Calculated properties

Task: estimate the LAK result for CsBi3Se5 (Pnma).
Answer: conventional cell volume (Z = 4) 1260 Å³ and volume per atom 35.00 Å³

Q: What does DFT (LDA) give for GdMoC<sub>2</sub> (#62)?
A: The conventional cell volume is 201.6 Å³ and the number of atoms in the cell is 16.

Task: estimate the PBE+U result for Bi<sub>2</sub>Co<sub>4</sub>O<sub>9</sub> (#55).
Answer: conventional cell volume 378.0 Å³ and number of atoms in the cell 30

Q: What does Stillinger-Weber (force field) give for Cd<sub>2</sub>ZnS<sub>2</sub>Se (#44)?
A: The conventional cell volume is 289.4 Å³, the number of atoms in the cell is 12 and the volume per atom is 24.12 Å³.

Task: estimate the AM05 result for Mg<sub>3</sub>BeP<sub>2</sub>O (#123).
Answer: conventional cell volume 118.9 Å³ and number of formula units Z 1

Task: estimate the SevenNet-0 (machine-learned potential) result for ScZrS<sub>3</sub> (#188).
Answer: conventional cell volume (10 atoms) 222.4 Å³

Task: estimate the DFT (r2SCAN) result for Ca2Zn5Al3 (P-4m2).
Answer: conventional cell volume (10 atoms) 192.8 Å³ and volume per atom 19.28 Å³

Q: What does PET-OMAD-S+D3(BJ) (machine-learned potential) give for LiGaSSe (#24)?
A: The conventional cell volume is 325.6 Å³, the number of formula units Z is 4 and the volume per atom is 20.35 Å³.

Task: estimate the DFT (PBEsol) result for Cd<sub>3</sub>ZnSe<sub>4</sub> (#121).
Answer: conventional cell volume 424.7 Å³ and number of atoms in the cell 16

Task: estimate the SOGGA result for In<sub>2</sub>Al<sub>4</sub>As<sub>5</sub>P (#156).
Answer: conventional cell volume (Z = 1) 287.1 Å³

Task: estimate the PET-OMat-S (machine-learned potential) result for CoPtGeSi (#26).
Answer: conventional cell volume (8 atoms) 114.0 Å³

Task: estimate the SevenNet-l3i5 (machine-learned potential) result for Pb4SnSe5 (I4/mmm).
Answer: conventional cell volume 593.5 Å³ and number of formula units Z 2

Task: estimate the DFT (r2SCAN) result for Hf<sub>4</sub>C<sub>2</sub>AsTe (#187).
Answer: conventional cell volume 133.2 Å³ and number of formula units Z 1

Task: estimate the DFT (LDA) result for PtNi<sub>3</sub>GeSi<sub>3</sub> (#6).
Answer: conventional cell volume (8 atoms) 101.8 Å³ and volume per atom 12.73 Å³

Task: estimate the DFT (r2SCAN) result for Ba3Ir2O9 (P63/mmc).
Answer: conventional cell volume (Z = 2) 408.5 Å³

Task: estimate the r²SCANh result for Cu<sub>16</sub>In<sub>8</sub>Al<sub>7</sub>SbS<sub>32</sub> (#81).
Answer: conventional cell volume (Z = 1) 1284 Å³

Task: estimate the PW91 result for InGaAl2As3Sb (#4).
Answer: conventional cell volume 427.7 Å³ and number of formula units Z 2

Task: estimate the DFT (r2SCAN) result for TaWC2 (R-3m).
Answer: conventional cell volume (hexagonal axes, 12 atoms) 128.8 Å³

Task: estimate the DFT (PBE) result for BaCaTi2O6 (P4/mmm).
Answer: conventional cell volume 123.4 Å³ and number of atoms in the cell 10

Task: estimate the DFT (PBEsol) result for La<sub>3</sub>AlGe (#26).
Answer: conventional cell volume 284.6 Å³ and number of formula units Z 2

Task: estimate the DFT (r2SCAN) result for Ir<sub>2</sub>O<sub>3</sub> (#2).
Answer: conventional cell volume 887.2 Å³ and number of atoms in the cell 80

Q: What does DFT (r2SCAN) give for NbV<sub>2</sub>W (#123)?
A: The conventional cell volume (4 atoms) is 60.28 Å³.

Q: What does DFT (r2SCAN) give for K<sub>4</sub>P<sub>2</sub>S<sub>6</sub>·4H<sub>2</sub>O (#14)?
A: The conventional cell volume (48 atoms) is 810.7 Å³.

Q: What does r²SCAN+U give for Ca<sub>2</sub>CoPaO<sub>6</sub> (#148)?
A: The conventional cell volume (hexagonal axes) is 373.2 Å³ and the number of formula units Z is 3.

Q: What does DFT (PBEsol) give for HfZr<sub>5</sub>C (#8)?
A: The conventional cell volume (Z = 2) is 284.1 Å³.

Task: estimate the DFT (PBE) result for CdMnS<sub>2</sub> (#160) (remark: not the ground state).
Answer: conventional cell volume (hexagonal axes, Z = 3) 288.7 Å³

Task: estimate the mBEEF result for GaAl<sub>3</sub>As<sub>2</sub>PSb (#8) (remark: doubtful: the cell isn't fully relaxed).
Answer: conventional cell volume 380.4 Å³ and number of atoms in the cell 16

Q: What does MACE-MPA-0 (machine-learned potential) give for Ti<sub>5</sub>Mo<sub>6</sub>Cu (#71)?
A: The conventional cell volume (Z = 2) is 371.1 Å³.

Q: What does DFT (r2SCAN) give for Ba<sub>3</sub>Mo<sub>2</sub>As<sub>4</sub> (#215)?
A: The conventional cell volume (Z = 2) is 557.1 Å³.

Task: estimate the DFT (r2SCAN) result for YZn<sub>2</sub>O<sub>6</sub> (#162).
Answer: conventional cell volume (Z = 1) 106.9 Å³ and volume per atom 11.88 Å³

Task: estimate the DFT (r2SCAN) result for LiOsBr2F4 (I4/m).
Answer: conventional cell volume 317.3 Å³ and number of formula units Z 2

Task: estimate the MACE-MPA-0+D3(BJ) (machine-learned potential) result for CsNaPH (#156).
Answer: conventional cell volume (Z = 1) 102.3 Å³ and volume per atom 25.58 Å³